BeAl2Se4 (space group Pmn21)
functional: ensemble Monte Carlo (on r²SCAN's valleys corrected by HSE06)
electron drift velocity at 100 kV/cm: 1.32 10⁷ cm/s